{"formula": "In2AsP", "sg": "P4/mmm", "xc": "BEEF-vdW", "cell volume V [Å³]": 92.25, "number of formula units Z": 1}